compound & symmetry & system & method & remark & result \\
\hline
Ga$_5$Yb & I4/mmm, No. 139 & conduction electrons & r2SCAN with spin–orbit coupling & The undoped crystal's own electrons and holes change the coefficient by 10 μV/K or more up to 10²¹ per cm³ at 300 K, up to 10²¹ at 600 K and up to 10²¹ at 900 K, and the second set's often at heavier doping and lower temperature too. Those values hang on the overlap, and on giving electrons and holes the same relaxation time. r2SCAN can close a real gap & S at carrier concentration 1e+18 cm⁻³ and T = 300 K -26 uV/K; S at carrier concentration 1e+19 cm⁻³ and T = 300 K -26 uV/K; S at carrier concentration 1e+20 cm⁻³ and T = 300 K -25 uV/K; S at carrier concentration 1e+21 cm⁻³ and T = 300 K -11 uV/K \\
InSbF4 & P21/c & - & r2SCAN+rVV10 & - & exfoliation energy per unit area 17.2 meV/Å²; per-atom exfoliation energy 70 meV atom⁻¹; exfoliation energy of the unrelaxed monolayer 21.4 meV/Å² \\
Bi$_2$O$_2$Sr$_2$Te$_3$ & C2/m, No. 12 & - & HSE06 with spin–orbit coupling & - & σ/τ at zero doping and T = 900 K 0.075 ×10¹⁸ per Ω m s \\
P$_2$S$_6$Zn$_2$ & C2/m, No. 12 & conduction electrons & HSE06 with spin–orbit coupling & - & S at carrier concentration 1e+18 cm⁻³ and T = 900 K -584 uV/K; S at carrier concentration 1e+19 cm⁻³ and T = 900 K -390 uV/K; S at carrier concentration 1e+20 cm⁻³ and T = 900 K -235 uV/K; S at carrier concentration 1e+21 cm⁻³ and T = 900 K -150 uV/K \\